Formula & Space group & Case & measured & Functional & Remark & Result \\
\hline
CdGeAsP & Cc & lithium atom occupying a cadmium lattice site (Li$_{Cd}$) & - & hybrid DFT (HSE06) & - & acceptor ionization energy (0/1-) 0.01 eV; (0/1-) charge transition level below the CBM 1.01 eV \\
PdSrBr$_{4}$ & I$\bar{4}$m2 & - & - & r2SCAN+rVV10 & - & conduction-band effective mass 0.73 mₑ \\
BiAuPd$_{2}$ & Fm$\bar{3}$m & - & - & DFT (r2SCAN) & - & calculated density 14.10 g/cm³; atomisation energy per atom 3.67 eV per atom; N(E$_{F}$) 0.33 per eV per atom \\
InNb$_{2}$Hf & P4/mmm & - & - & DFT (r2SCAN) & - & real part of the relative permittivity at 633 nm 0.59; imaginary part of the dielectric function at 633 nm 24 \\
CoIrScB$_{2}$ & I$\bar{4}$m2 & - & - & hybrid DFT (HSE06) & - & lowest optical phonon frequency at Γ (imaginary shown as negative) 193.4 cm^-1 \\
NdPO$_{4}$(011)/CuGaS$_{2}$(101) heterointerface & - & - & - & r2SCAN+rVV10 with HSE06 band edges & 4f levels left out & valence band lineup (film measured from the substrate) -2.96 eV; conduction band lineup (film measured from the substrate) 2.37 eV \\
NbMnNi4 & C2/m & - & - & DFT (r2SCAN) & - & Mn quadrupolar coupling constant C$_{Q}$ (absolute value) 6.80 MHz; highest-frequency Mn NQR line 2.03 MHz \\
C$_{10}$H$_{10}$O$_{4}$Te$_{2}$ & P$\bar{1}$ & - & - & HSE06+D3 & - & conduction-band effective mass 1.17 mₑ \\
SnNbTi$_{2}$ & Ama2 & - & - & hybrid DFT (HSE06) & - & N(E) within ~0.4 eV of E$_{F}$ 1.004 states/eV per atom \\
AgNi$_{5}$ & P4/mmm & on the lattice of Pd5Ag & - & hybrid DFT (HSE06) & doubtful: a control may not isolate what it is meant to, or may not be quite as described & lowest optical phonon frequency at Γ (imaginary shown as negative) -184.7 cm^-1 \\
BaAl4Sb2O12 & I4/m & electrons & - & HSE06 + spin-orbit coupling & - & absolute Seebeck coefficient S(T = 300 K) at doping level N = 1e+18 cm⁻³ -388 μV K⁻¹; absolute Seebeck coefficient S(T = 300 K) at doping level N = 1e+19 cm⁻³ -199 μV K⁻¹; absolute Seebeck coefficient S(T = 300 K) at doping level N = 1e+20 cm⁻³ -62 μV K⁻¹ \\
IrRuSrO$_{6}$ & P312 & at 300 K & - & DFT (r2SCAN) & - & cubic-to-harmonic force ratio in percent at classical thermal displacements 17; percentage contribution of four-phonon processes to the scattering of heat-carrying phonons 6; Wigner coherence term as a percentage of total κ$_{L}$ 3 \\
marcasite CoS$_{2}$ & - & - & CoS2 (Pa-3): density 4.732 g/cm³ & r2SCAN+rVV10 & - & calculated density 4.77 g/cm³; atomisation energy per atom 4.20 eV per atom; N(E$_{F}$) 0.31 per eV per atom \\
Al$_{10}$Cu$_{2}$Ca & Fmmm & - & - & DFT (r2SCAN) & - & calculated band gap 0.00 eV \\
HfZrO4 & P21 & - & - & DFT (r2SCAN) & - & Frohlich coupling strength for holes 3.33; E$_{bind}$ of the hole polaron 270 meV; hole-polaron mass m$_{pol}$ 5.0 mₑ; mean LO phonon frequency ω$_{LO}$ 77 meV \\
C12H10O2PbS2 & P21/c & - & - & r2SCAN+rVV10 & - & per-atom electron population of the occupied Pb(6s) states 2.0; Pb 6s-band center vs. VBM (occupied states) -7.31 eV; per-atom electron population of the occupied Pb(6p) states 1.3; Pb 6p-band center vs. VBM (occupied states) -2.94 eV; per-atom electron population of the occupied H(1s) states 0.6; H 1s-band center vs. VBM (occupied states) -6.96 eV \\
ZnRa$_{3}$Ge$_{2}$O$_{8}$ & P$\bar{3}$m1 & - & - & DFT (r2SCAN) & - & conduction-band effective mass 0.33 mₑ \\
ordered TlIn$_{0.5}$Al$_{0.5}$Te$_{2}$ & C2 & - & - & r2SCAN+rVV10 & - & average Bader volume per Tl atom 32.9 Å³; average Bader volume per In atom 23.8 Å³; average Bader volume per Al atom 8.9 Å³; average Bader volume per Te atom 46.2 Å³ \\
Sn$_{2}$Pd$_{2}$TaSc & Pmn2$_{1}$ & - & - & r2SCAN shifted to the HSE06 gap & - & calculated absorption onset energy minus bandgap 0.66 eV; optical absorption edge at 10 μm⁻¹ (direct transitions only) 1.55 eV; optical absorption coefficient for vertical transitions at a wavelength of 589 nm 49 per μm; ideal solar cell efficiency for a 0.5 μm thick absorber with direct absorption only 12.0 % \\
Ru$_{2}$NbY$_{2}$ & C2/c & - & - & DFT (r2SCAN) & - & total magnetic moment per atom 0.00 μ_B/atom \\
I-4 Ti3Ge(101) on Pmc21 ScAlN2(100) [wurtzite (11-20)] & - & - & - & r2SCAN+rVV10 & - & closest atomic contact across the interface 1.91 Å; interface dipole potential -0.19 eV \\
Al7Te10 & R32 & - & - & r2SCAN and r2SCAN+rVV10 & signs depend on the cell's orientation & r$_{11}$^ion 0.04 pm/V; r$_{41}$^ion -0.29 pm/V \\
ZnPdIrZr & F$\bar{4}$3m & - & - & DFT (r2SCAN) & - & bare conduction-electron plasma energy E$_{p}$ 5.34 eV; lowest plasmon energy ħω_pl 13.47 eV; plasmonic figure of merit −ε′/ε″ at 633 nm 0.08; absorptance averaged over the solar spectrum in the opaque limit 42 %; visible light transmission (VLT) through a 10 nm film 37 %; mean ε2 over 800–2500 nm (interband only, no Drude term) 35 \\
CrMo$_{2}$W & P4/mmm & - & - & DFT (r2SCAN) & - & real part of the relative permittivity at 633 nm 4.2; imaginary part of the dielectric function at 633 nm 31 \\
La2YCBi & P4/mmm & - & - & r2SCAN+rVV10 & - & bare conduction-electron plasma energy E$_{p}$ 4.21 eV; minimum Drude plasma frequency over polarization directions 4.13 eV; absorptance averaged over the solar spectrum in the opaque limit 53 %; visible light transmission (VLT) through a 10 nm film 54 %; hyperbolic spectral bandwidth Δ(ħω) 0.00 eV \\
ordered BeGeAs$_{1.5}$P$_{0.5}$ & C2 & germanium-on-arsenic antisite defect (Ge$_{As}$) & - & the study of a defect (r2SCAN, against HSE06's band edges) & - & defect formation energy at mid-gap under the most favorable growth conditions 0.72 eV; formation energy of the defect on its preferred site (Fermi level at midgap, most favourable chemical potentials) 0.72 eV \\
Y2CuSi2 & C2/m & - & - & DFT (r2SCAN) & - & C$_{44}$ 80.9 GPa; C$_{55}$ 58.3 GPa; C$_{66}$ 77.0 GPa; C$_{15}$ -5.8 GPa; C$_{25}$ 8.2 GPa; C$_{35}$ 10.6 GPa \\
(C$_{10}$H$_{6}$)(C$_{8}$H$_{4}$N$_{2}$) & P$\bar{1}$ & - & - & r2SCAN+rVV10 & - & elastic shear modulus 5.5 GPa; Young modulus 14.4 GPa; Poisson ratio 0.32; calculated density 1.32 g/cm³; modulus of hydrostatic compression 10.2 GPa; universal anisotropy 17 \\
Ga$_{6}$InAs$_{7}$ & R3m & - & - & DFT (r2SCAN) & - & calculated direct gap E$_{g}$,dir 0.468 eV \\
Au$_{2}$Mg$_{3}$Sc & Pmc2$_{1}$ & - & - & DFT (r2SCAN) & - & calculated density 7.18 g/cm³; decomposition energy (negative if stable) 10 meV/atom; atomisation energy per atom 3.24 eV per atom; N(E$_{F}$) 0.51 per eV per atom \\
Sc2Fe5GeB2 & P4/mbm & - & - & DFT (r2SCAN) & - & per-atom electron population of the occupied Sc(3d) states 2.0; occupied Sc 3d band center relative to the Fermi level -2.44 eV; per-atom electron population of the occupied Fe(3d) states 6.8; occupied Fe 3d band center relative to the Fermi level -2.55 eV; per-atom electron population of the occupied Ge(4s) states 1.4; occupied Ge 4s band center relative to the Fermi level -9.59 eV \\
MnTiO$_{3}$(0001)/TlBiTe$_{2}$(0001) & - & - & - & r2SCAN+rVV10 & - & ideal work of separation (W$_{sep}$) 0.453 J/m^2; closest atomic contact across the interface 2.61 Å; interface dipole potential 0.198 eV \\